Crystal	Space group	Theory	Plasma energy [eV]	Root-mean-square Fermi velocity [×10⁵ m/s]	Resistivity–mean free path product (ρλ) [×10⁻¹⁶ Ω m²]	Lowest Drude plasma frequency [eV]	Largest intraband plasma frequency [eV]	Resistivity × MFP along the best axis [×10⁻¹⁶ Ω m²]
ZrNi4P2	P4_2/mnm, tetragonal	r2SCAN meta-GGA	3.34	2.45	12.0	3.26	3.49	10.8